formula & space group & functional & remark & result \\
\hline
hexagonal diamond (C) & - & revTPSS & - & unit cell volume 22.64 Å³; number of atoms in the cell 4 \\
LaTiSbO$_{6}$ & P312 & SevenNet-l3i5 (machine-learned potential) & - & unit cell volume (9 atoms) 125.5 Å³ \\
A7 Sb & - & r²SCAN & - & unit cell volume (hexagonal axes, 6 atoms) 187.7 Å³ \\
Ga$_{2}$Al$_{2}$N$_{3}$As & Cm & r²SCAN & - & unit cell volume (16 atoms) 216.1 Å³ \\
Nb$_{4}$SnSe$_{8}$ & F-43m & r²SCAN & - & unit cell volume 1210 Å³; number of atoms in the cell 52 \\
Sr$_{2}$HfSnO$_{6}$ & P4/mmm & SevenNet-0 (machine-learned potential) & - & unit cell volume 140.5 Å³; number of formula units Z 1 \\
TlGaO$_{2}$(OH)$_{2}$ & P2$_{1}$/c & HSE06+D3 & - & unit cell volume 306.6 Å³; number of atoms in the cell 32 \\
CdHg$_{3}$SSe$_{3}$ & Pm & HSE06 & - & unit cell volume 228.0 Å³; number of formula units Z 1; volume per atom 28.50 Å³ \\
MgCuAgI$_{4}$ & Aem2 & HSE06 & - & unit cell volume 1017 Å³; number of atoms in the cell 28; volume per atom 36.33 Å³ \\
Tm11Ir4In9 & Cmmm & r²SCAN & - & unit cell volume 1116 Å³; number of formula units Z 2 \\
Zr$_{3}$O & R-3m & r²SCAN & - & unit cell volume (hexagonal axes, Z = 9) 652.0 Å³; volume per atom 18.11 Å³ \\
Hf6GeSi & Pm-3 & GGA-PBEsol & - & unit cell volume 152.9 Å³; number of atoms in the cell 8 \\
Th7Sb4Te8 & Pm & r2SCAN+rVV10 & - & unit cell volume 592.6 Å³; number of atoms in the cell 19; volume per atom 31.19 Å³ \\
Ti$_{4}$MoWCr$_{6}$ & I4/mmm & r²SCAN & doubtful: a missing or small moment may come from starting with too little spin, or none & unit cell volume 328.0 Å³; number of formula units Z 2; volume per atom 13.67 Å³ \\
Ca$_{3}$AlN$_{3}$ & P4/mmm & WC & - & unit cell volume 111.1 Å³; number of formula units Z 1 \\
LiMoP$_{2}$ & R-3m & r2SCAN+rVV10 & - & unit cell volume (hexagonal axes) 366.0 Å³; number of formula units Z 6 \\